Calculated properties

## Gd2CN2O2 in P-3m1, No. 164, +0.8% biaxial strain in the (0001) plane
vdW-DF2 results
calculated Eg: 2.67 eV

## GaAgBa4S6 in P21/c, No. 14
DFT-HSE06 results
calculated Eg: 2.88 eV

## Si3As4 in P63/m, No. 176
DFT-PBEsol results
calculated Eg: 0.00 eV

## Ba3In2(PO4)4 in P21/c
DFT-r2SCAN results
calculated Eg: 4.76 eV